With HSE06+D3(BJ), we obtain for C7H12Cl6N6O6 (#5) a unit cell volume of 890.4 Å³, a number of atoms in the cell of 74 and a volume per atom of 12.03 Å³.
With r2SCAN, we obtain for the manganese indium zirconium sulfide MnIn2Zr2S6 (#12) a cell volume of 531.3 Å³ and a number of formula units Z of 2.
With PET-OMat-S (machine-learned potential), we obtain for the titanium manganese antimonide TiMnSb (#194) a unit-cell volume of 101.5 Å³ and a number of formula units Z of 2.
Calculations on zinc-blende ZnS with HSE06 yield a cell volume V (Z = 4) of 159.8 Å³ and a volume per atom of 19.97 Å³.
With PBEsol, we obtain for the potassium palladium silver oxide K5PdAgO2 (#123) a unit cell volume (9 atoms) of 257.0 Å³.
Calculations on GeTe2Se2S6O18F6 (#2) with HSE06+D3 yield a volume of the conventional unit cell (Z = 1) of 576.4 Å³.
With r2SCAN, we obtain for BAs (P63mc) a conventional cell volume of 109.4 Å³ and a number of formula units Z of 4.
With TPSS, we obtain for cubic strontium stannate a volume of the conventional unit cell of 68.75 Å³ and a number of atoms in the cell of 5.
Calculations on ordered SnS1.5Se0.5 (#12) with PET-OMAD-S+D3(BJ) (machine-learned potential) yield a unit cell volume (24 atoms) of 522.5 Å³.
With r2SCAN, we obtain for Ga3NPAs (P3m1) a unit cell volume (6 atoms) of 107.8 Å³.
Calculations on intermetallic Ti3MoIn2 (#123) with r2SCAN+SOC yield a unit cell volume of 107.6 Å³ and a number of atoms in the cell of 6.
With SevenNet-l3i5 (machine-learned potential), we obtain for CoCdSb2S2 (Pm) a unit cell volume (Z = 1) of 127.0 Å³ and a volume per atom of 21.17 Å³.